Simulation summary

Calculations on Hf2Pt3Ag (space group P4mm) with DFT (r2SCAN) yield a ρλ along the worst axis of 24.6 ×10⁻¹⁶ Ω m².

Calculations on an Al(Sr) (q = 0) center in SrAl (space group Cmcm) (supercell of 32 atoms, under aluminum-rich conditions) with hybrid DFT (HSE06) (remark: doubtful: it includes the strain energy of another functional's geometry) yield an E_f of -0.2 eV.

Calculations on PbMnPaO6 (space group C2) with DFT (r2SCAN) yield a m_e* of 1.50 m0.

With r2SCAN+U+rVV10, we obtain for hexagonal rubidium trichloromanganate a slope of ln(magnetic moment) vs. ln(volume) of 0.10 and a B of 30.3 GPa.

With DFT (r2SCAN), we obtain for Hf2ZrNiCu2Ga3 (space group Amm2) an average interband contribution to Im(ε) in the 800–2500 nm range of 33.

Calculations on YbClF (space group P4/nmm) (calculated at 300 K) with DFT (r2SCAN) yield a frequency at 50% cumulative lattice thermal conductivity for 100 nm grains of 65 cm⁻¹ and a frequency at 90% cumulative lattice thermal conductivity for 100 nm grains of 276 cm⁻¹.

Calculations on BaNb(PO4)2 (space group C2/m) with hybrid DFT (HSE06) yield a theoretical lowest direct bandgap of 2.36 eV.

Calculations on an Al(Mg) center in MgZnSeS (space group R3m) with DD-RSH-CAM yield a donor level (0/1+) above E_v of 3.82 eV and a donor level (0/1+) below E_c of 0.04 eV.

With r2SCAN with HSE06 band edges, we obtain for a Cl(O) center in C3A (space group I4/mmm) (4e site at (0, 0, 0.3), most favorable growth conditions for the defect) a defect formation energy at the valence band maximum (q = +1) of -0.06 eV, a defect formation energy at the valence band maximum (q = 0) of 3.02 eV and a defect formation energy at the valence band maximum (q = -1) of 6.61 eV.

Calculations on Lu4Hf3O12 (space group P-1) with DFT (r2SCAN) yield a bandgap temperature coefficient dE_g/dT at room temperature of -1.01 meV/K, a ΔE_g(ZPR) of -657 meV, a band gap renormalization at room temperature of -832 meV, a ΔE_g (0 K → 300 K) of -175 meV and an average electronic dielectric constant of 4.20.

With hybrid DFT (HSE06), we obtain for the (100) facet of BaLu2O4 (space group Pnma) (outermost layer a half-occupied layer of Ba, subsurface O, from the bulk band edges) a surface ionization potential of 3.8 eV.

With r2SCAN+rVV10, we obtain for K3Bi2TiTe6 (space group C2/m) an E_hull of 15 meV/atom, a cohesive energy of 3.14 eV/atom and a theoretical density of 5.43 g/cc.

Calculations on holes in the valence band of Ba2TbSbO6 (space group Fm-3m) with hybrid DFT (HSE06) yield a S at carrier concentration 1e+18 cm⁻³ and T = 300 K of 746 μV K⁻¹, a S at carrier concentration 1e+19 cm⁻³ and T = 300 K of 548 μV K⁻¹, a S at carrier concentration 1e+20 cm⁻³ and T = 300 K of 351 μV K⁻¹ and a S at carrier concentration 1e+21 cm⁻³ and T = 300 K of 164 μV K⁻¹.

Calculations on a SnSb2Te4/In2Se3-oct van der Waals heterostructure with r2SCAN+rVV10 with HSE06 band edges (remark: unreliable, as it has next to no gap) yield a conduction band offset (SnSb2Te4 relative to In2Se3-oct) of 0.776 eV.

With DFT (r2SCAN), we obtain for the (100) facet of cubic Laves phase HfCo2 (outermost layer a half-occupied layer of Hf, subsurface 2 Co) a surface energy σ of 2.6 J/m2.

With DFT (r2SCAN), we obtain for Ra3CaSn2O6 (space group P-3m1) an electron occupation of the 5s subshell per tin atom of 1.3, a centroid of the occupied Sn 5s PDOS (E_VBM = 0) of -4.85 eV, an electron occupation of the 5p subshell per tin atom of 1.6, a centroid of the occupied Sn 5p PDOS (E_VBM = 0) of -2.56 eV, an electron occupation of the 2p subshell per oxygen atom of 5.3 and a centroid of the occupied O 2p PDOS (E_VBM = 0) of -2.24 eV.

With DFT (r2SCAN), we obtain for Y3CuAg2Al3 (space group P-62m) a N(E) within ~0.2 eV of E_F of 0.477 states/eV per atom.

With DFT (r2SCAN), we obtain for ScMgZn4 (space group P6/mmm) a ρλ along the worst axis of 11.5 ×10⁻¹⁶ Ω m².

Calculations on Ba2SiN2 (space group Cmce) with DFT (r2SCAN) yield an electron occupation of the 5p subshell per barium atom of 5.9, an occupied Ba 5p band centre relative to E_F of -13.49 eV, an electron occupation of the 3p subshell per silicon atom of 1.9, an occupied Si 3p band centre relative to E_F of -3.37 eV, an electron occupation of the 2p subshell per nitrogen atom of 4.5 and an occupied N 2p band centre relative to E_F of -3.00 eV.

Calculations on Zr2ZnAl (space group Cmmm) with DFT (r2SCAN) yield a reflectivity (450 nm) of 46 %, a reflectivity (550 nm) of 49 %, a reflectivity (633 nm) of 51 % and a reflectivity (650 nm) of 51 %.

With DFT (r2SCAN), we obtain for BaNiCuAs2 (space group I-4m2) a reflectivity (450 nm) of 28 %, a reflectivity (550 nm) of 27 %, a reflectivity (633 nm) of 37 % and a reflectivity (650 nm) of 37 %.

Calculations on Ba6AsP2 (space group C2/m) with r2SCAN+rVV10 yield an elastic constant C46 of 4.3 GPa.

With DFT (r2SCAN), we obtain for SrCuAlSi2 (space group I-4m2) a formation energy per atom of -0.4 eV/atom.

Calculations on Cr2P3TeO12 (space group Cc) with r2SCAN+U yield a dE_g/dP of -9.5 meV/GPa, a theoretical derivative of the band gap with respect to ln V of 1.04 eV, a slope of ln(magnetic moment) vs. ln(volume) of 0.12 and a B of 110 GPa.

With DFT (r2SCAN), we obtain for Rb2W3O9(TeO3) (space group P31c) an average on-site force constant of Rb of 21 N/m, an average on-site force constant of W of 734 N/m, an average on-site force constant of Te of 484 N/m and an average on-site force constant of O of 255 N/m.

Calculations on ZrCo3Ga2 (space group P-3m1) with DFT (r2SCAN) yield an electron occupation of the 4p subshell per gallium atom of 2.5 and an occupied Ga 4p band centre relative to E_F of -3.77 eV.

With r2SCAN+rVV10, we obtain for diphosphorus trisulfide (space group P2_1/c) an elastic constant C44 of 10.6 GPa, an elastic constant C55 of 30.7 GPa, an elastic constant C66 of 3.4 GPa, an elastic constant C15 of -1.0 GPa, an elastic constant C25 of 1.8 GPa and an elastic constant C35 of 0.7 GPa.

Calculations on Ce2Ir5B4 (space group Fmmm) with DFT (r2SCAN) yield a ρλ along the worst axis of 38.7 ×10⁻¹⁶ Ω m² and a current spin polarization of -44 %.

With DFT (r2SCAN), we obtain for ScNpO3 (space group Pnma) a hole effective mass along [001] of 26 m0, a b-axis hole effective mass of 29 m0 and an effective mass of holes in the a direction of 33 m0.

Calculations on GdAlCO (space group R-3m) with r2SCAN shifted to the HSE06 gap yield a theoretical absorption onset relative to the band gap of 0.55 eV, an E_onset (direct absorption, α = 10/μm) of 1.85 eV, an α_dir(589 nm) of 16 per μm and a η_max of an ideal 0.5 μm thick solar cell (direct transitions only) of 14.9 %.

Calculations on Ba2Ag2SeSF2 (space group P4mm) with DFT (r2SCAN) (remark: signs depend on the cell's orientation) yield an e15 component of the piezoelectric stress tensor of 0.08 C/m2, an e31 component of the piezoelectric stress tensor of 0.04 C/m2 and an e33 component of the piezoelectric stress tensor of 0.00 C/m2.

With DFT (r2SCAN), we obtain for GeSi2O6 (space group P4_32_12) a theoretical density of 2.89 g/cc, an E_hull (compound itself excluded from the hull) of 36 meV/atom and a cohesive energy of 5.95 eV/atom.